Formula & Space group & System & Functional & off-diagonal share of the lattice thermal conductivity at 300 K in an MLIP-based BTE calculation [%] & Four-phonon scattering fraction for heat-carrying phonons at 300 K (BTE, MLIP) [%] & Phonon mean free path at 50% cumulative lattice thermal conductivity at 300 K (BTE, machine-learning potential) [nm] & κ_lat (a axis, 300 K, MLIP-BTE) [W/(m·K)] & b-axis lattice thermal conductivity at 300 K (machine-learned interatomic potential, phonon BTE) [W/(m·K)] & Phonon thermal conductivity along the c axis at 300 K from the BTE with an ML potential [W/(m·K)] \\
\hline
Ho2TeSe2 & Immm & temperature: 300 & Boltzmann equation in PET-OMat, on a structure that the potential relaxed and DFT didn't & 2.73 & 19.3 & 20.9 & 3.42 & 3.34 & 1.57 \\
VCuO2 & R-3m & temperature: 300, grain: 50 & Boltzmann equation in PET-OMat, on a structure that the potential relaxed and DFT didn't & 1.12 & 17.6 & 18.6 & 13.88 & 13.88 & 23.52 \\
calcium magnesium dioxide & R-3m & temperature: 300, grain: 20 & Boltzmann equation in PET-MAD, on a structure that the potential relaxed and DFT didn't & 2.06 & 11.3 & 16.9 & 13.56 & 13.56 & 16.96 \\